Calculated properties

CaCuGa$_2$Pd [I$\bar{4}$m2] by LDA => cell volume V (10 atoms) 172.2 Å³, volume per atom 17.22 Å³
Al$_4$As$_6$SiZn [I$\bar{4}$2d] by HSEsol => cell volume V (Z = 4) 1058 Å³, volume per atom 22.04 Å³
Pd$_4$Rh$_2$W [C2/m] by r²SCAN => cell volume V (Z = 2) 203.8 Å³
Cd$_2$Se$_3$Sn$_2$Te [Amm2] by r²SCAN+rVV10 => cell volume V 424.7 Å³, number of formula units Z 2
Hf2Au3Zn [P4mm] by MACE-MPA-0 (machine-learned potential) => cell volume V 110.2 Å³, number of atoms in the cell 6
BaGa$_2$O$_4$ [I4$_1$/a] by HSE06 => cell volume V 392.2 Å³, number of formula units Z 4
CoSi$_4$Ti$_2$Zr [Pm] by revPBE => cell volume V (Z = 1) 124.6 Å³, volume per atom 15.57 Å³
AsB$_2$N [P$\bar{4}$m2] by rev-vdW-DF2 => cell volume V 38.66 Å³, number of atoms in the cell 4
MoZrN2 [P4/mmm] by PET-OMat-S (machine-learned potential) => cell volume V (Z = 1) 44.46 Å³
Al$_3$Ti [P6$_3$/mmc] by r²SCAN => cell volume V 124.6 Å³, number of formula units Z 2, volume per atom 15.58 Å³
Cd3S2Se [Cmc21] by r²SCAN-L => cell volume V (24 atoms) 641.4 Å³
Na2NiCl5 [I4mm] by MACE-MPA-0 (machine-learned potential) (remark: doubtful: it relaxed to a cell whose proportions differ from the given one's by over 8%) => cell volume V 478.4 Å³, number of atoms in the cell 16
Mo$_3$S$_4$Te$_4$Ti [P3m1] by rVV10 => cell volume V 271.5 Å³, number of atoms in the cell 12, volume per atom 22.62 Å³
Au$_2$Ta$_5$V [P$\bar{4}$m2] by r²SCAN => cell volume V 138.1 Å³, number of atoms in the cell 8, volume per atom 17.26 Å³
AuAlSe2 [I-42d] by r²SCAN => cell volume V (Z = 4) 386.6 Å³
AgCuZn2 [Pmmn] by r²SCAN+SOC => cell volume V (8 atoms) 112.4 Å³
AlGe [P$\bar{1}$] by r²SCAN => cell volume V 84.68 Å³, number of atoms in the cell 4
O$_6$ReU [Pnma] by r²SCAN => cell volume V (Z = 4) 484.8 Å³
HgCd3Te4 [P-4m2] by GGA-PBEsol => cell volume V 273.8 Å³, number of formula units Z 1
Sr3CaZn [C2/m] by r²SCAN => cell volume V 912.6 Å³, number of formula units Z 4, volume per atom 45.63 Å³
S$_5$Si$_6$ [C2/m] by GGA-PBEsol => cell volume V (Z = 2) 444.4 Å³
Hf2SiGeO8 [Imm2] by LAK => cell volume V 255.9 Å³, number of formula units Z 2
GeO$_7$Sc$_2$Sn [Cm] by rigid-ion Morse (force field) (remark: doubtful: it relaxed to a cell whose proportions differ from the given one's by over 8%) => cell volume V (Z = 2) 306.1 Å³
AlCuPtTi [F$\bar{4}$3m] by PET-OMat-S (machine-learned potential) => cell volume V (16 atoms) 232.8 Å³